[GGA-PBEsol] Sr₂NCl (strontium nitride chloride) (space group Fd-3m, No. 227): volume of the conventional unit cell (64 atoms) = 1424 Å³
[SCAN+rVV10] SbS₂ (space group C2/m, No. 12): cell volume (Z = 4) = 278.9 Å³, volume per atom = 23.24 Å³